r2SCAN gives a neutral Sc vacancy (V_Sc) (15-fold site) in monoclinic Pd₂Sc₃Zn₇ (C2/m) (relative to the pure elements, supercell of 36 atoms) a formation enthalpy of 1.62 eV.
r2SCAN gives a neutral Sn vacancy (V_Sn) in hexagonal MoSn₂ (P6₂22) (Wyckoff 6f, x = 0.5, y = 0, z = 0.4, tin-rich growth conditions) a formation enthalpy of 2.56 eV.
r2SCAN gives a neutral S vacancy in Bi2O2(SO4) (C2/c) (S-rich) a formation enthalpy of 8.03 eV.
r2SCAN gives a neutral Al vacancy (V_Al) in hexagonal AlC₂Nb₃ (P6₃/mmc) (μ_Al at the Al-rich limit) a formation enthalpy of 3.08 eV.
HSE06 predicts that a neutral Ni antisite on the Cu site (Ni_Cu) in tetragonal Al₆CuNi₃Ru₂ (P4mm) (relative to the pure elements, supercell of 48 atoms) (remark: doubtful: it includes the strain energy of another functional's geometry) has a formation enthalpy of -0.81 eV.
PBEsol gives neutral interstitial S (Sᵢ) in orthorhombic CdCs₂S₂ (Ibam) (relative to the pure elements, supercell of 50 atoms) a formation enthalpy of 0.21 eV.
r²SCAN+rVV10 predicts that a neutral Se-on-S antisite (site 2 of 2) in Mo2S2SeTe (P-6m2) (36-atom cell, from the pure elements) has a formation enthalpy of 0.35 eV.
r2SCAN predicts that a neutral N vacancy (V_N) in orthorhombic BiMg₂N (Cmcm) (μ_N at the N-rich limit) has a formation enthalpy of 2.58 eV.